Cs₃MoO₃F₃ in R3 was studied in WC (remark: doubtful: it includes the strain energy of another functional's geometry), where its ΔHf equals -2.5 eV per atom.

Pd4NiCu3 in P4/mmm was studied in HSE06 (remark: doubtful: it includes the strain energy of another functional's geometry), where its ΔHf equals -0.2 eV per atom.

RbKNaP in P6₃mc was studied in PET-MAD-S 1.6 (machine-learned potential), where its ΔHf equals -0.4 eV per atom.

Zr₂W₃TiC₆ in P4mm was studied in r2SCAN, where its ΔHf equals -0.4 eV per atom.

Within r2SCAN, Ca2Ir4Ga3Sn in P-4m2 is found to have a ΔHf of -0.6 eV per atom.

Within SevenNet-l3i5 (machine-learned potential), TaGe in I41md (remark: doubtful: it relaxed to a cell whose proportions differ from the given one's by over 8%) is found to have a ΔHf of -0.2 eV per atom.

Within r2SCAN+rVV10, Cs₃Ce₂AcSe₆ in C2/m is found to have a ΔHf of -2.0 eV per atom.

Nb₂PdSe₂S₄ in C2/m was studied in r2SCAN+rVV10, where its ΔHf equals -0.9 eV per atom.

LuHBr in R3̄m was studied in r2SCAN+rVV10, where its ΔHf equals -1.4 eV per atom.

BiCo₂F₉ in C2 was studied in r2SCAN+U, where its ΔHf equals -2.3 eV per atom.

Sc₃In₃Sb₂Te₄ in P1̄ was studied in PBEsol, where its ΔHf equals -0.6 eV per atom.

Within SCAN, BaLa₂O₄ in Pnma is found to have a ΔHf of -3.5 eV per atom.